formula & space group & theory & density of electronic states g(E) within roughly 0.4 eV on either side of the Fermi level [states/eV per atom] \\
\hline
Ta3Ti & Cmmm, No. 65 & RPBE & 1.544 \\